{"formula": "PdAu4Ag3", "case": "(100) film, about 10 Å thick ({110} on the underlying tetragonal axes), with Cu for the outermost Ag", "xc": "PBEsol", "average nearest-neighbor distance ⟨d_NN⟩ [Å]": 2.734, "thickness d from the bottommost to the topmost atom [Å]": 7.985, "nearest-neighbour distance from a substitution site to the rest of the slab [Å]": 2.628}